Y2Co5B4 in Fmmm / r2SCAN / B_0: 192 GPa
Pb2ZrSnO6 (lead zirconium tin oxide) in #25 / GW (G0W0@r2SCAN) / calculated direct gap E_g,dir: 3.842 eV
Bi2ZnPdO6 (bismuth zinc palladium oxide) in #146 / r2SCAN / electric field gradient V_zz at Zn: 2.31 ×10²¹ V/m² / Zn quadrupolar asymmetry parameter η_Q: 0.00 / absolute value of the nuclear quadrupole coupling constant of zinc: 6.82 MHz / highest zero-field quadrupole resonance frequency of the Zn nuclei: 2.05 MHz
UHI2 in #160 / r2SCAN+rVV10 / energy separation to the next valence band of the same spin: 0.00 eV
CaCu2AlSi (calcium copper aluminum silicide) in #44 / r2SCAN / ρλ product along the least favorable axis: 14.4 ×10⁻¹⁶ Ω m²
GeOF2 in #52 / r2SCAN+rVV10 / highest phonon frequency ω_max: 916 cm-1 / mean vibrational frequency: 361 cm-1 / Debye temperature Θ_D based on the mean phonon frequency ⟨ω⟩: 693 K / largest phonon band gap: 182 cm-1 / ZPE: 67.2 meV atom⁻¹ / specific isochoric heat capacity c_v at T = 298 K: 0.591 J/g·K
CuMgP4O12 in C2/c / r2SCAN+U / net magnetization: 0.056 T
P2S7 in #2, electrons in the conduction band / HSE06+SOC / highest power factor normalised by the relaxation time at 300 K: 6.0 ×10¹⁰ W/(m K² s) / highest power factor normalised by the relaxation time at 600 K: 13 ×10¹⁰ W/(m K² s) / highest power factor normalised by the relaxation time at 900 K: 20 ×10¹⁰ W/(m K² s)